| crystal | space group | experiment | functional | maximum local magnetic moment [μ_B] | μ_0M_s [T] | energy of the lowest non-ferromagnetic order relative to the ferromagnetic state [meV per magnetic atom] |
|---|---|---|---|---|---|---|
| CaMnO<sub>3</sub> (calcium manganite) | No. 148 | CaMnO3 (orthorhombic perovskite, Pnma): ordered moment 2.75 μB (for Mn) | r²SCAN+U | 2.64 | 0.00 | -22 |
| MnVF4 | Cmmm | - | r2SCAN meta-GGA | 4.23 | 0.31 | -17 |